## Ce2HfP6Sr3 (C2/m, monoclinic)
HSE06 hybrid DFT results
theoretical least direct gap: 1.23 eV
theoretical band gap with spin-orbit coupling: 0.77 eV
theoretical least direct gap with spin-orbit coupling: 1.17 eV

## hexagonal GeO2, V_Ge center
HSE06 hybrid DFT results
remark: v_Ge(-4) may not be converged; v_Ge can rearrange into a lower defect
transition level above valence band (-2/-4): 4.59 eV
transition level below conduction band (-2/-4): 0.87 eV

## P3Pd (Im-3, cubic)
r2SCAN meta-GGA results
elastic constant (C11): 202 GPa
elastic constant (C12): 71.7 GPa
elastic constant (C44): 54.2 GPa

## C14H13NOS (P21, monoclinic)
r2SCAN + spin-orbit coupling results
valence spin splitting: 2 meV
conduction spin splitting: 0.00 meV